DFT (r2SCAN) gives La on Hf's site next to a vacancy of O in HfZrO4 [Pc] (an ordered alloy) a trap level Et − Ev (2+/+) of -0.20 eV, a trap level Et − Ev (+/0) of 3.13 eV, a trap level Et − Ev (0/−) of 3.77 eV, a trap level Et − Ev (−/2−) of 4.32 eV and a trap level Et − Ev (2−/3−) of 4.40 eV.
DFT (r2SCAN) predicts that Ti6RhPd [Pm-3] (on the lattice of V6RhPd) has a shear modulus (VRH average) of 47.30 GPa, a VRH-averaged elastic modulus E of 134.2 GPa, a C11 of 358.3 GPa, a C12 of 231.7 GPa, a C44 of 38.84 GPa and a polycrystalline Poisson's ratio ν (Hill average) of 0.418.
r2SCAN with HSE06 band edges gives an Y interstitial (Y_i) in cubic pyrochlore yttrium pyrogermanate (in the growth that favours it most) (remark: further charges may be stable) a formation energy (charge +1, Fermi level at VBM) of 5.15 eV and a formation energy (charge 0, Fermi level at VBM) of 10.32 eV.
r2SCAN with HSE06 band edges predicts that a vacant F site (VF) in ScRhF6 [R-3] has a photoluminescence linewidth at room temperature for recombination of a conduction-band electron with the defect in charge state +1 of 0.72 eV.
DFT (r2SCAN) predicts that Na3Tl2RuO6 [C2/m] has an average atomic basin volume of sodium from Bader analysis of 8.2 Å^3, an average atomic basin volume of thallium from Bader analysis of 18.4 Å^3, an average atomic basin volume of ruthenium from Bader analysis of 10.9 Å^3 and an average atomic basin volume of oxygen from Bader analysis of 14.0 Å^3.
hybrid DFT (HSE06) predicts that a (111)-oriented Hf3GeO8 surface [P-43m] (outermost layer 3 O, subsurface O, from the bulk band edges) has a valence band maximum below the vacuum level of 8.93 eV.
DFT-PBEsol predicts that the (100) surface of Ni8SnAs2 [P-1] (8.2 Å film) has a near-Fermi-level density of states (DOS, window half-width ≈ 0.2 eV) of 0.823 states/eV per atom.
DFT (r2SCAN) gives BaRhSn [P4/nmm] a zz component of the Ba electric-field-gradient tensor in its principal axis system of -1.37 ×10²¹ V/m², an EFG asymmetry parameter η at the Ba site of 0.00, a magnitude of e²qQ/h at the Ba site of 7.80 MHz, a Ba NQR frequency ν_NQR (highest line) of 3.90 MHz, a zz component of the Rh electric-field-gradient tensor in its principal axis system of -3.04 ×10²¹ V/m² and an EFG asymmetry parameter η at the Rh site of 0.00.
DFT (r2SCAN) gives La6MgAg [I4/mmm] a mean Bader charge on lanthanum atoms of 0.33 e, a mean Bader charge on magnesium atoms of -0.48 e and a mean Bader charge on silver atoms of -1.52 e.
DFT (r2SCAN) predicts that Ti4Pt5Zn [P4/mmm] has a slope of ln(magnetic moment) vs. ln(volume) of 0.59 and a bulk modulus under hydrostatic loading of 206 GPa.
DFT (r2SCAN) predicts that MgZn4Al2 [I4/mmm] has a heat of formation of 0.01 eV per atom.
r2SCAN+rVV10 predicts that BaCuAgSb2 [I-4m2] has a Ba 5d partial density of states at the Fermi level per eV per Ba atom of 0.35, a Cu 3d partial density of states at the Fermi level per eV per Cu atom of 0.077, an Ag 4d partial density of states at the Fermi level per eV per Ag atom of 0.050, a Sb 5s partial density of states at the Fermi level per eV per Sb atom of 0.058 and a Sb 5p partial density of states at the Fermi level per eV per Sb atom of 0.38.
DFT (r2SCAN) predicts that Li2MgTi9O20 [Pm] has a zz component of the Mg electric-field-gradient tensor in its principal axis system of 0.44 ×10²¹ V/m², an EFG asymmetry parameter η at the Mg site of 0.56, a magnitude of e²qQ/h at the Mg site of 2.13 MHz and a Mg NQR frequency ν_NQR (highest line) of 0.607 MHz.
r2SCAN+rVV10 predicts that HfZr2Bi3 [Cmcm] has a density of states at the Fermi energy including spin-orbit interaction of 0.56 per eV per atom.
r2SCAN+rVV10 gives a film of trigonal magnesium iodide (0001) on monoclinic vanadium tetrasulfide (11-1) a work of interfacial separation of 0.18 J m-2, a minimum distance across the interface d_min of 3.53 Å and an interface dipole barrier of -0.08 eV.
hybrid DFT (HSE06) gives BaAs2O6 [P-31m] a computed direct band gap of 5.75 eV and a computed band gap including spin-orbit coupling of 5.46 eV.
hybrid DFT (HSE06) predicts that Ag2CdGaF8 [P2/m] has a size of the largest magnetic moment inside any silver atomic sphere of 0.34 μB and a size of the largest magnetic moment inside any fluorine atomic sphere of 0.11 μB.
DFT (r2SCAN) gives Li3Tl2RhO6 [C2/m] an electron effective mass of 0.85 m_e.
r2SCAN+rVV10 predicts that KY2AgTe4 [Cmcm] has a modulus of rigidity of 18 GPa and an E of 47 GPa.
DFT (r2SCAN) predicts that the Lu 4d level in lutetium carbodiimide [R-3c] (reference: lutetium, in space group 194) has a binding energy shift ΔEB of -0.51 eV, a ΔBE (initial-state contribution) of -2.47 eV and a final-state part of the XPS binding energy shift of 1.96 eV.
TASK predicts that BN [F-43m] has a computed offset of the lowest direct gap above the band gap from the TASK meta-GGA of 4.91 eV.
DFT (r2SCAN) gives La5Ru2Au [I4/mcm] an unscreened plasma frequency of 2.49 eV, a r.m.s. Fermi speed of 3.12 ×10⁵ m/s, a bulk resistivity × electron mean free path of 26.9 ×10⁻¹⁶ Ω m², a minimum plasma frequency of 2.43 eV, a highest plasma frequency ωp in any direction of 2.61 eV and a resistivity–mean free path product along the best axis of 25.9 ×10⁻¹⁶ Ω m².
hybrid DFT (HSE06) gives a (10-10)-oriented potassium arsenide surface [P6_3/mmc] (outermost layer a half layer of K, subsurface K2As, from the bulk band edges) a surface electron affinity of 1.57 eV.
PBEsol+D3(BJ) gives CClN [Pmmn] (at 3 GPa) (remark: doubtful) a reciprocal of the direction-averaged inverse hole effective mass of 1.838 m_e.